We ran r²SCAN on Mn₂Co₃Al (space group P-3m1, No. 164) (remark: the magnetic order is undecided) and found that its net moment is 8.03 μB/formula unit.
When In₄P₂S₃ (space group Imm2, No. 44) is calculated with r²SCAN, the magnetic moment is 0.00 μB per formula unit.
We ran r²SCAN on Ti₂V₂AlC₃ (space group P3m1, No. 156) and found that its total spin moment per formula unit is 0.00 μB.
When molybdenum(V) chloride (space group P-1, No. 2) is calculated with r²SCAN+U+rVV10, the net moment per formula unit is 1.00 μB.